Calculated properties

r2SCAN with HSE06's shift predicts that non-crystalline SiO$_2$-TiO$_2$ (molar ratio 95:5) (remark: a learned potential made the glass) has a refractive index at 633 nm of 1.487. r2SCAN+U gives orthorhombic RaEu$_2$NiO$_5$ (space group Immm) an average net Bader charge per Ra atom of 1.58 e, an average net Bader charge per Eu atom of 2.01 e, an average net Bader charge per Ni atom of 1.25 e and an average net Bader charge per O atom of -1.37 e. HSE06 hybrid DFT gives N interstitial migration in In$_2$O$_3$ (bixbyite, q = +3) (remark: this method missed its lab check) a three-dimensional diffusion barrier of 1.01 eV. r2SCAN meta-GGA predicts that a triclinic V$_7$O$_{13}$(001) slab (space group P$\bar{1}$) (top layer a half-occupied layer of O, then O and 2 V and, on the other side, top layer a half-occupied layer of O, then O and V$_2$O) has a surface energy averaged over both terminations of 1.27 J m-2 and a mean tensile surface stress τ (in-plane average) of -0.3 N/m. r2SCAN meta-GGA predicts that Ti2MoGa2 (space group P4/mbm) has a Ga–Ga nearest-neighbor distance of 2.44 Å, a first-neighbor distance r(Ti–Ga) of 2.53 Å and a first-neighbor distance r(Mo–Ga) of 2.67 Å. rev-vdW-DF2 gives an orthorhombic BaCa$_2$Sn(001) slab (space group Cmcm) (4.5 Å film) a vacuum work function of 2.50 eV. r2SCAN meta-GGA predicts that the random-alloy phase of Sr$_2$Ru$_{0.467}$Rh$_{0.533}$O$_4$ (space group I4/mmm) has a mixing energy of -27.8 meV per atom, a regular solution parameter Ω of -0.781 eV per shared site, a total spin moment per atom of 0.21 μB/atom, a ρ of 5.88 g/cm³ and an excess volume over the linear Vegard interpolation between end members of 0.6 %. r2SCAN meta-GGA predicts that stephanite (Ag$_5$SbS$_4$) has a first-neighbor distance r(Sb–S) of 2.45 Å and a first-neighbor distance r(Ag–S) of 2.48 Å.